Computed values

Calculations on NiMgO2 (R-3m, No. 166) (temperature: 300, grain: 20, mass of: Mg, mass: 58.7) with Boltzmann equation in the hybrid HSE06, with Mg's mass set to 58.7 yield an average phonon linewidth-to-frequency ratio at 300 K from the HSE06 Boltzmann transport equation with the mass of one element altered of 1.85 %, an off-diagonal share of the phonon thermal conductivity at 300 K in an HSE06 BTE calculation with the mass of one atomic species changed of 1.02 %, a 4ph share of the total scattering rate of heat-carrying phonons at 300 K (HSE06 phonon BTE, mass substitution on one element) of 5.7 % and a median mean free path for heat conduction at 300 K from the phonon Boltzmann equation with HSE06 and a modified mass for one element of 73.0 nm.